| Compound | Space group | Method | vib. entropy (50 K) [J/(mol K)] | vib. entropy (100 K) [J/(mol K)] | vib. entropy (200 K) [J/(mol K)] | vib. entropy (298 K) [J/(mol K)] | vib. entropy (600 K) [J/(mol K)] | vib. entropy (1000 K) [J/(mol K)] | experimental value |
|---|---|---|---|---|---|---|---|---|---|
| SrFeRuO6 | P312 | r2SCAN+U | 12.6 | 44.1 | 110.7 | 171.0 | 304.2 | 414.0 | - |
| Sc5Pd4Si6 | Immm | r²SCAN | 22 | 104 | 272 | 398 | 644 | 831 | - |
| Ba2TeF2 | I4/mmm | r2SCAN+rVV10 | 28.5 | 75.5 | 145.0 | 191.5 | 276.0 | 339.5 | - |
| Dy4CrGa12 | Im-3m | r²SCAN | 76 | 245 | 493 | 653 | 944 | 1158 | - |
| Rb2LiVCl6 | C2/m | r2SCAN+U | 67 | 160 | 297 | 389 | 558 | 684 | - |
| RhSbSe4 | C2/m | r2SCAN+rVV10 | 20.4 | 67.8 | 148.8 | 203.4 | 304.8 | 381.0 | - |
| A15 V3Co | - | r²SCAN | 2.8 | 19.6 | 63.2 | 96.8 | 162.4 | 212.8 | - |
| MgCd2S3 | Cmc2_1 | r²SCAN | 28.8 | 71.4 | 143.4 | 195.6 | 295.2 | 370.2 | - |
| HfZr2Ni4Sb4 | I-42m | r²SCAN | 29 | 110 | 255 | 355 | 541 | 680 | - |
| Ba2NiRuO6 | R-3m | r2SCAN+U | 22 | 74 | 171 | 247 | 404 | 528 | - |
| Sr2Bi2O2S3 | C2/m | r²SCAN | 42.3 | 115.2 | 227.7 | 306.0 | 454.5 | 567.9 | - |
| beta-Zn3As2O6 | - | r²SCAN | 28 | 81 | 178 | 256 | 422 | 556 | - |
| Ba2Mg3H10 | C2/m | r²SCAN | 22 | 64 | 138 | 202 | 372 | 534 | - |
| MgZn4Se5 | P3m1 | r²SCAN | 47 | 131 | 266 | 357 | 525 | 652 | - |
| ZnO | P6_3mc | r²SCAN | 3.6 | 12.4 | 29.6 | 44.2 | 74.8 | 99.4 | ZnO (zincite, P63mc): standard entropy = 43.64 J/(mol K) (298 K) |
| YScO3 | P63cm | r²SCAN | 3.5 | 17.5 | 55.5 | 90.5 | 166.5 | 227.5 | - |
| SrCa5Se6 | C2/m | r2SCAN+rVV10 | 40 | 144 | 313 | 425 | 629 | 780 | - |
| C2H3K2O5P | P2_1/c | r2SCAN+rVV10 | 22 | 70 | 153 | 217 | 364 | 499 | - |
| YAsS | Pnma | r²SCAN | 6.6 | 27.6 | 66.0 | 93.0 | 143.4 | 181.2 | - |
| perovskite-type YRh3B | - | r²SCAN | 11.5 | 46.0 | 104.5 | 146.0 | 227.0 | 289.0 | - |
| Y2TeO6 | P2_1/c | r²SCAN | 10.8 | 41.4 | 110.7 | 171.0 | 304.2 | 413.1 | - |
| HoOCl | P4/nmm | r²SCAN | 8.1 | 26.4 | 58.5 | 82.8 | 130.5 | 167.7 | - |
| dolomite-type BaTi(BO3)2 | - | r²SCAN | 18 | 53 | 122 | 179 | 311 | 426 | - |
| Zn3CoO4 | Pmn21 | r2SCAN+U | 13.6 | 48.8 | 117.6 | 176.0 | 298.4 | 396.8 | - |
| InGa2As3 | Cc | r2SCAN+rVV10 | 25.8 | 73.2 | 151.2 | 205.8 | 306.6 | 382.2 | - |
| Ba2MgBiSb | Cmc21 | r2SCAN+rVV10 | 46.5 | 106.5 | 184.0 | 231.5 | 317.5 | 381.0 | - |
| stetindite (CeSiO4) | - | r²SCAN | 5.4 | 24.0 | 67.8 | 105.6 | 190.8 | 261.6 | - |
| antiperovskite Ca3PN | Pnma | r²SCAN | 9.5 | 37.5 | 93.0 | 135.0 | 216.5 | 279.0 | - |
| GeTe | Pnma | r2SCAN+rVV10 | 17.0 | 39.6 | 69.8 | 89.0 | 123.2 | 148.6 | GeTe (R3m): standard entropy = 89.2 J/(mol K) (298 K) |
| RbBa2(N3)5 | P2/c | r²SCAN | 59 | 167 | 335 | 452 | 691 | 891 | - |
| L11 PtCu | R-3m | r²SCAN | 7.8 | 26.4 | 55.0 | 73.6 | 107.8 | 133.0 | - |
| Ba3HfV2O9 | C2 | r2SCAN+U | 21 | 86 | 220 | 332 | 564 | 748 | - |